According to PBEsol, RbSnI3 (Pm-3m) has a unit cell volume (5 atoms) of 232.3 Å³. According to PBEsol, Ruddlesden-Popper distrontium titanate has a unit cell volume of 187.4 Å³ and a number of atoms in the cell of 14. At the HSEsol level, ZrBeN2 (P3m1, trigonal) shows a unit cell volume of 41.48 Å³ and a number of atoms in the cell of 4. According to CAM-B3LYP, NiPtZr2Ge2 (R3m, rhombohedral) has a unit cell volume (hexagonal axes) of 327.2 Å³, a number of formula units Z of 3 and a volume per atom of 18.18 Å³. According to optB88-vdW, alpha-SrSiO3 (C2/c) has a unit cell volume of 900.0 Å³, a number of formula units Z of 12 and a volume per atom of 15.00 Å³. At the PET-OMat-S (machine-learned potential) level, Al2Ga3Sb5 (R3m, rhombohedral) shows a unit cell volume (hexagonal axes) of 903.0 Å³ and a number of atoms in the cell of 30. At the r2SCAN level, Ni6VSi (P4/mmm, tetragonal) shows a unit cell volume of 85.24 Å³ and a number of formula units Z of 1. At the r2SCAN level, CrSr2GeO6 (Fm-3m, cubic) shows a unit cell volume of 446.9 Å³ and a number of formula units Z of 4. At the r2SCAN level, Bi2CdEu (I4/mmm, tetragonal) shows a unit cell volume (Z = 4) of 481.4 Å³ and a volume per atom of 30.09 Å³. At the HSE06 level, HgNdCsSe3 (Cmcm, orthorhombic) shows a unit cell volume (24 atoms) of 806.9 Å³. According to EAM (force field), TiW2Ta (Imm2, orthorhombic) has a unit cell volume of 134.1 Å³ and a number of atoms in the cell of 8. According to r2SCAN+D3(BJ)-ATM, LuScCs2S4 (P-3m1, trigonal) has a unit cell volume of 211.7 Å³, a number of formula units Z of 1 and a volume per atom of 26.46 Å³. At the r2SCAN level, Al2InScN4 (P-4m2, tetragonal) shows a unit cell volume of 100.8 Å³, a number of atoms in the cell of 8 and a volume per atom of 12.59 Å³. At the HSE06 level, ZrHfAsP (R3m, rhombohedral) shows a unit cell volume (hexagonal axes, 12 atoms) of 227.4 Å³. According to HSE06, C40 NbSi2 (P6222) has a unit cell volume of 129.8 Å³, a number of atoms in the cell of 9 and a volume per atom of 14.43 Å³. According to MACE-MPA-0 (machine-learned potential), Zn2Mg3O5 (Immm, orthorhombic) has a unit cell volume of 197.4 Å³, a number of formula units Z of 2 and a volume per atom of 9.869 Å³.